Simulation summary

compound	space group	method	result
LiGd2MoO6	P-1	r2SCAN meta-GGA	unit cell volume (Z = 2) 258.4 Å³; volume per atom 12.92 Å³
Cs2LaAcO4	P-3m1	r2SCAN meta-GGA	unit cell volume 175.8 Å³; number of formula units Z 1